Calculated properties

## Bi₂MgYbK₂ [No. 115], at 300 K
r2SCAN+rVV10 results
median speed (heat carriers along the worst direction): 1.0 km/s
median lifetime (heat carriers along the worst direction): 38 ps

## Ti₂HfS₆ [No. 162], at 300 K
r2SCAN+rVV10 results
median speed (heat carriers along the best direction): 2.8 km/s
median lifetime (heat carriers along the best direction): 24 ps

## PdSe₆Br₂ [No. 2], at 600 K
r2SCAN+rVV10 results
median speed (heat carriers along the best direction): 1.6 km/s
median lifetime (heat carriers along the best direction): 3.2 ps

## Ga₂Ca₂O₂Se₃ [No. 164], at 600 K
r2SCAN+rVV10 results
median speed (heat carriers along the best direction): 2.0 km/s
median lifetime (heat carriers along the best direction): 9.3 ps

## AsP [R-3m], at 600 K
r2SCAN+rVV10 results
median speed (heat carriers along the best direction): 2.2 km/s
median lifetime (heat carriers along the best direction): 7.6 ps

## AlCuP₂Se₆ [No. 146], at 600 K
r2SCAN+rVV10 results
median speed (heat carriers along the worst direction): 1.5 km/s
median lifetime (heat carriers along the worst direction): 11 ps

## CaPO₃ [No. 14], at 300 K
DFT (r2SCAN) results
median speed (heat carriers along the best direction): 2.4 km/s
median lifetime (heat carriers along the best direction): 6.8 ps

## Sr3Si2B6O16 [P-1], at 600 K
DFT (r2SCAN) results
median speed (heat carriers along the best direction): 2.4 km/s
median lifetime (heat carriers along the best direction): 3.6 ps

## O1-NiO₂, at 300 K
r2SCAN+U+rVV10 results
median speed (heat carriers along the best direction): 4.5 km/s
median lifetime (heat carriers along the best direction): 27 ps

## Sn2S3 [P21/m], at 300 K
r2SCAN+rVV10 results
median speed (heat carriers along the worst direction): 1.5 km/s
median lifetime (heat carriers along the worst direction): 52 ps

## edgarbaileyite (Hg₆Si₂O₇), at 300 K
DFT (r2SCAN) results
median speed (heat carriers along the best direction): 1.5 km/s
median lifetime (heat carriers along the best direction): 8.4 ps

## MoPt2-type VPt2 [Immm], at 300 K
DFT (r2SCAN) results
median speed (heat carriers along the best direction): 1.5 km/s
median lifetime (heat carriers along the best direction): 7.9 ps

## Rb2LuScS4 [P-3m1], at 300 K
r2SCAN+rVV10 results
median speed (heat carriers along the worst direction): 1.7 km/s
median lifetime (heat carriers along the worst direction): 23 ps

## Bi₂PrO₄Br [No. 123], at 300 K
DFT (r2SCAN) results
median speed (heat carriers along the best direction): 1.8 km/s
median lifetime (heat carriers along the best direction): 14 ps

## BaB₂S₃O₁₃ [No. 62], at 300 K
DFT (r2SCAN) results
median speed (heat carriers along the worst direction): 1.7 km/s

## Mn3PtO8 [R-3m], at 600 K
r2SCAN+U+rVV10 results
median speed (heat carriers along the worst direction): 1.5 km/s
median lifetime (heat carriers along the worst direction): 21 ps

## La₄O₄Se₃ [No. 38], at 600 K
DFT (r2SCAN) results
median speed (heat carriers along the best direction): 1.7 km/s
median lifetime (heat carriers along the best direction): 3.7 ps

## MnCr2S4 [C2/m], at 300 K
DFT (r2SCAN) results
median speed (heat carriers along the best direction): 2.2 km/s
median lifetime (heat carriers along the best direction): 5.5 ps

## Y₃NS₃ [No. 62], at 600 K
DFT (r2SCAN) results
median speed (heat carriers along the best direction): 1.9 km/s
median lifetime (heat carriers along the best direction): 2.3 ps

## hexagonal GeSe, at 300 K
r2SCAN+rVV10 results
median speed (heat carriers along the best direction): 1.7 km/s
median lifetime (heat carriers along the best direction): 12 ps

## WNbCa₂N₅ [No. 36], at 600 K
DFT (r2SCAN) results
median speed (heat carriers along the best direction): 2.3 km/s
median lifetime (heat carriers along the best direction): 1.9 ps

## BaSiTeO6 [P312], at 300 K
DFT (r2SCAN) results
median speed (heat carriers along the best direction): 2.2 km/s
median lifetime (heat carriers along the best direction): 10 ps

## ZrSi2-type HfGe₂, at 600 K
DFT (r2SCAN) results
median speed (heat carriers along the worst direction): 1.9 km/s
median lifetime (heat carriers along the worst direction): 15 ps

## W₂InAgO₈ [No. 15], at 600 K
DFT (r2SCAN) results
median speed (heat carriers along the worst direction): 1.6 km/s
median lifetime (heat carriers along the worst direction): 5.2 ps

## CoCs₂O₃ [No. 64], at 300 K
r2SCAN+U results
median speed (heat carriers along the best direction): 1.6 km/s
median lifetime (heat carriers along the best direction): 5.4 ps

## TiPdO₄ [No. 65], at 300 K
DFT (r2SCAN) results
median speed (heat carriers along the best direction): 3.7 km/s
median lifetime (heat carriers along the best direction): 5.6 ps

## ZnCuY₂As₂O₂ [No. 115], at 300 K
DFT (r2SCAN) results
median speed (heat carriers along the worst direction): 2.0 km/s
median lifetime (heat carriers along the worst direction): 30 ps

## VSbSe₃ [No. 62], at 600 K
r2SCAN+rVV10 results
median speed (heat carriers along the worst direction): 1.3 km/s
median lifetime (heat carriers along the worst direction): 15 ps

## YbI₂ [No. 164], at 300 K
r2SCAN+rVV10 results
median speed (heat carriers along the worst direction): 0.71 km/s
median lifetime (heat carriers along the worst direction): 34 ps

## Zn₂KRbSb₂ [No. 164], at 300 K
r2SCAN+rVV10 results
median speed (heat carriers along the best direction): 1.7 km/s
median lifetime (heat carriers along the best direction): 10 ps

## Au₂BaSiSe₄ [No. 23], at 600 K
r2SCAN+rVV10 results
median speed (heat carriers along the worst direction): 0.81 km/s
median lifetime (heat carriers along the worst direction): 5.0 ps

## Pd3(AsO4)2 [P-1], at 600 K
DFT (r2SCAN) results
median speed (heat carriers along the worst direction): 1.3 km/s
median lifetime (heat carriers along the worst direction): 10 ps